DFT results

According to r2SCAN+rVV10 with HSE06 band edges, a Sb interstitial in antimony thiophosphate (SbPS4) in P-1, no. 2 (at the defect's most favorable μ limit) (remark: further charges may be stable) has a formation energy with Fermi level at valence band top (charge +3) of -2.39 eV, a formation energy with Fermi level at valence band top (charge +2) of -0.88 eV, a formation energy with Fermi level at valence band top (charge +1) of 0.56 eV, a formation energy with Fermi level at valence band top (charge 0) of 1.97 eV and a formation energy with Fermi level at valence band top (charge -1) of 3.42 eV.
According to r2SCAN+U, MoNb9O25(10-1) surface in C2, no. 5 (O termination above Nb, O (out of NbO), half a plane of O, Nb (out of NbO), O, O and O) has a work function of 3.70 eV.
At the r2SCAN+rVV10 level, Y2SbSe in Pmmn, no. 59 shows a reflectance (450 nm) of 33 %, a reflectance (550 nm) of 28 %, a reflectance (633 nm) of 23 % and a reflectance (650 nm) of 22 %.
According to r2SCAN+rVV10, Ru-99 Mossbauer data on C12H8I4N2O2Ru in P-1, no. 2 has an isomer shift against Ru metal (Ru) of -0.19 mm/s, a quadrupole coupling (Ru) of 1.05 mm/s, a field gradient Vzz (Ru) of 13.6 ×10²¹ V/m² and a field gradient's asymmetry (Ru) of 0.03.
At the HSE06 level, Zn2SnCdTe4(100) surface in I-4, no. 82 (film 13.0 angstroms in thickness) (remark: doubtful: the cells may differ in a second way, such as a distortion that only some of them made, so their differences needn't come from the stated change) shows a surface energy of 0.34 J/m2.
At the r²SCAN level, MnTiGe in Pnma, no. 62 shows a shear modulus of 81 GPa and a Young's modulus of 198 GPa.
According to vdW-DF-cx, ScC3O6H3 in R3m has a volume of 8.5 Å³/atom.
According to r2SCAN + spin-orbit coupling, hole-type charge carriers in rhodium(III) sulfate (Rh2(SO4)3) in R-3, no. 148 (remark: The holes are so heavy that they may hop rather than move in bands, which the calculation assumes) has a Seebeck coefficient at 300 K (doping 1e+18 per cm³) of 792 μV/K, a Seebeck coefficient at 300 K (doping 1e+19 per cm³) of 593 μV/K, a Seebeck coefficient at 300 K (doping 1e+20 per cm³) of 395 μV/K and a Seebeck coefficient at 300 K (doping 1e+21 per cm³) of 195 μV/K.